Simulation summary

hexagonal InC (space group P6₃mc, hexagonal) by SevenNet-0 (machine-learned potential) => unit cell volume 69.92 Å³, number of atoms in the cell 4
tetragonal Ca₄HfAs₄ (space group P4̄2₁c, tetragonal) by DFT-r2SCAN => unit cell volume 497.5 Å³, number of atoms in the cell 18
hexagonal Ta₂CSb (space group P6₃/mmc, hexagonal) by mBEEF => conventional cell volume 122.4 Å³, number of formula units Z 2, volume per atom 15.30 Å³
rhombohedral CeZnPO (space group R3̄m, rhombohedral) by DFT-r2SCAN => unit cell volume (hexagonal axes, Z = 6) 430.8 Å³
orthorhombic Mg₄Ag₂InGaS₈ (space group Amm2, orthorhombic) by DFT-PBEsol => cell volume V 717.2 Å³, number of atoms in the cell 32, volume per atom 22.41 Å³
C15 CaAl₂ by DFT-PBE => unit cell volume (24 atoms) 514.6 Å³
tetragonal SrSn₂Pb (space group P4/mmm, tetragonal) by MACE-MPA-0 (machine-learned potential) => unit cell volume (4 atoms) 120.3 Å³
tetragonal LiCo₂O₄ (space group I4₁/amd, tetragonal) by DFT-HSE06 => cell volume V 250.3 Å³, number of atoms in the cell 28, volume per atom 8.940 Å³